Calculated properties

DFT (r2SCAN) gives the (100) surface plane of Nb4FeP (P4/mcc, #124) (half a plane of P termination above Nb) a moment within spheres of topmost atoms (Fe) of 1.55 μB.
r²SCAN+U gives the (100) surface plane of LaMoO4 (Cmcm, #63) (LaMoO4 termination above LaMoO4) a moment within spheres of topmost atoms (Mo) of 0.39 μB.
r²SCAN+U predicts that the (111) surface plane of Sr2CrMoO6 (C2/m, #12) (2 O termination above O) has a moment within spheres of topmost atoms (Cr) of 2.15 μB and a moment within spheres of topmost atoms (Mo) of 0.42 μB.
DFT (r2SCAN) gives the (110) surface plane of Heusler Co2TaGa (Co2TaGa termination above Co2TaGa) a moment within spheres of topmost atoms (Co) of 0.91 μB.